DFT results

With r2SCAN+rVV10 with HSE06 band edges, we obtain for the Fm-3m K₂PdCl₆(111)/Pnnm InS(101) heterojunction a valence band offset E_v(K₂PdCl₆) − E_v(InS) of -1.66 eV and a conduction band offset E_c(K₂PdCl₆) − E_c(InS) of -1.41 eV.
Calculations on the Pm-3m Ca₃SnO(110)/F-43m BAs(110) heterojunction with r2SCAN+rVV10 with HSE06 band edges yield a valence band offset E_v(Ca₃SnO) − E_v(BAs) of 1.13 eV and a conduction band offset E_c(Ca₃SnO) − E_c(BAs) of -0.379 eV.
With r2SCAN+rVV10 with HSE06 band edges, we obtain for the P6₃/mmc InGaO₃(10-12)/Fm-3m BaS(100) heterojunction a valence band offset E_v(InGaO₃) − E_v(BaS) of -2.59 eV and a conduction band offset E_c(InGaO₃) − E_c(BaS) of -2.36 eV.
With r2SCAN+rVV10 with HSE06 band edges, we obtain for the F-43m TmNiSb(110)/Pn-3m Cu₂O(110) heterojunction (remark: 4f levels left out) a valence band offset E_v(TmNiSb) − E_v(Cu₂O) of 1.43 eV and a conduction band offset E_c(TmNiSb) − E_c(Cu₂O) of -0.14 eV.
With r2SCAN+rVV10 with HSE06 band edges, we obtain for the Fm-3m LiBr(110)/I4/mmm Dy₂O₂Te(103) heterojunction, fit 2 (remark: 4f levels left out) a valence band offset E_v(LiBr) − E_v(Dy₂O₂Te) of -3.07 eV and a conduction band offset E_c(LiBr) − E_c(Dy₂O₂Te) of 1.39 eV.
With r2SCAN+rVV10 with HSE06 band edges, we obtain for the Fm-3m BaF₂(111)/Fm-3m SnTe(111) heterojunction a valence band offset E_v(BaF₂) − E_v(SnTe) of -5.25 eV and a conduction band offset E_c(BaF₂) − E_c(SnTe) of 3.33 eV.
With r2SCAN+rVV10 with HSE06 band edges, we obtain for P63mc AlN(11-20) on P-3m1 Pr2O3(01-11) (remark: 4f levels left out) a valence band offset E_v(AlN) − E_v(Pr₂O₃) of 1.11 eV and a conduction band offset E_c(AlN) − E_c(Pr₂O₃) of 1.56 eV.
With r2SCAN+rVV10 with HSE06 band edges, we obtain for F-43m AlP(110) on I-42d ZnGeP2(110), fit 4 (remark: this method missed its lab check) a valence band offset E_v(AlP) − E_v(ZnGeP₂) of -0.67 eV and a conduction band offset E_c(AlP) − E_c(ZnGeP₂) of -0.27 eV.